Computed values

Task: estimate the r²SCAN+rVV10 result for monoclinic Ca-Zn-Bi compound Ca5Zn2Bi5 (C2/m, No. 12).
Answer: E_form -0.70 eV per atom

Q: What does rev-vdW-DF2 give for an atomically thin sheet of monoclinic PtTa2S2Se4 (C2/m, No. 12) (2L) (remark: doubtful)?
A: The electron work function is 5.39 eV.